MgTa2O6 [Pbcn], Cl on O's site, site 8d at 0.08 0.12 0.59
functional: r²SCAN with HSE06 band edges
remark: further charges may be stable
unpaired-electron count n_unp at a net charge of +1: 0.00
unpaired-electron count n_unp at a net charge of 0: 1
unpaired-electron count n_unp at a net charge of -1: 0.00

yttrium molybdate (Y2Mo3O12) [P-421m], Mo-on-Y antisite
functional: r²SCAN with HSE06 band edges
unpaired-electron count n_unp at a net charge of +3: 0.00
unpaired-electron count n_unp at a net charge of +2: 1
unpaired-electron count n_unp at a net charge of +1: 2
unpaired-electron count n_unp at a net charge of 0: 3